Computed values

r²SCAN run on Ag₂Au₃S₅ [C2/m] finished: unit cell volume (Z = 8) = 1806 Å³
PET-OMat-S+D3(BJ) (machine-learned potential) run on Al10As8BiP [P-4] finished: unit cell volume = 465.6 Å³, number of atoms in the cell = 20
r²SCAN run on MgLaCu₂ [Fm3̄m] finished: unit cell volume = 324.9 Å³, number of formula units Z = 4
r²SCAN run on Ni₇Si [Fm3̄m] finished: unit cell volume (Z = 4) = 335.7 Å³
GGA-PBE run on HgBaBi [P6̄m2] finished: unit cell volume (3 atoms) = 109.3 Å³, volume per atom = 36.44 Å³
GGA-PBEsol run on NiPS₃ [C2/m] finished: unit cell volume = 362.6 Å³, number of atoms in the cell = 20, volume per atom = 18.13 Å³
r²SCAN+D4 run on TaAlSi [Cmcm] finished: unit cell volume (12 atoms) = 182.0 Å³
r²SCAN run on LiCu₂BiS₄ [I4̄2m] finished: unit cell volume = 334.4 Å³, number of formula units Z = 2
HSE12s run on SrRhAl₄Si₂ [P4/mmm] finished: unit cell volume (Z = 1) = 145.4 Å³, volume per atom = 18.18 Å³
GGA-PBEsol run on PdPt₇Si₄ [I4̄2m] finished: unit cell volume = 366.2 Å³, number of atoms in the cell = 24
GGA-PBEsol run on MgRhPdZn [F-43m] finished: unit cell volume (16 atoms) = 224.5 Å³, volume per atom = 14.03 Å³
GGA-PBEsol run on LiHTaNbO₆ [R3] finished: unit cell volume (hexagonal axes) = 287.4 Å³, number of formula units Z = 3
r²SCAN run on YCo₄Al [P6̄m2] finished: unit cell volume = 85.50 Å³, number of formula units Z = 1
r²SCAN run on KAg₂VO₄ [I4̄2m] finished: unit cell volume (Z = 2) = 243.0 Å³
MACE-MPA-0 (machine-learned potential) run on Nb₇MoN₈ [Pmm2] finished: unit cell volume = 174.2 Å³, number of atoms in the cell = 16
r²SCAN run on VMoN₂ [Imm2] finished: unit cell volume = 74.42 Å³, number of atoms in the cell = 8
LDA run on Sr₂IrO₄ [I4/mmm] finished: unit cell volume = 185.8 Å³, number of atoms in the cell = 14
PET-OMat-S (machine-learned potential) run on V₂CPb [P6₃/mmc] finished: unit cell volume (Z = 2) = 116.0 Å³
HSE06 run on InBSb2 [P-4m2] finished: unit cell volume (Z = 2) = 204.2 Å³, volume per atom = 25.53 Å³
rVV10 run on Sr₂CdI₆ [P3̄1m] finished: unit cell volume (9 atoms) = 381.4 Å³, volume per atom = 42.38 Å³
GGA-PBEsol run on AgIn₂Sn [P4mm] finished: unit cell volume = 92.42 Å³, number of formula units Z = 1
MACE-MPA-0 (machine-learned potential) run on BaNiO3 [Pm-3m] finished: unit cell volume (5 atoms) = 65.77 Å³
HSE06 run on Pt₂PdMn₃ [P3m1] (remark: not the ground state) finished: unit cell volume = 95.59 Å³, number of atoms in the cell = 6
r²SCAN run on YCu₂GeSi [I4mm] finished: unit cell volume (10 atoms) = 161.2 Å³, volume per atom = 16.12 Å³
r²SCAN run on HfZr₃Ni₂Ga₆ [R3m] finished: unit cell volume (hexagonal axes) = 576.0 Å³, number of formula units Z = 3
r²SCAN run on Nb₂CoGa₃ [P6₃/mmc] finished: unit cell volume (12 atoms) = 174.7 Å³
SevenNet-l3i5 (machine-learned potential) run on ordered Cd₀.₂₅Zn₀.₇₅O [Amm2] finished: unit cell volume (16 atoms) = 225.9 Å³
PET-OMat (a learned potential that was trained on PBE), at its own relaxed structure and not DFT's run on NaCl-type AgF finished: unit cell volume = 126.4 Å³, number of atoms in the cell = 8
r²SCAN+rVV10 run on BaHfBr₆ [P1̄] finished: unit cell volume = 527.7 Å³, number of atoms in the cell = 16
PET-MAD-S 1.6 (machine-learned potential) run on ordered Sc₀.₈In₀.₂N [R3̄m] finished: unit cell volume (hexagonal axes) = 345.3 Å³, number of atoms in the cell = 30
rVV10 run on ordered Zn₀.₅Cd₀.₅Te [P3m1] finished: unit cell volume (8 atoms) = 284.1 Å³
r²SCAN+U+rVV10 run on BaNiO₂ [Cmcm] finished: unit cell volume (Z = 4) = 247.2 Å³, volume per atom = 15.45 Å³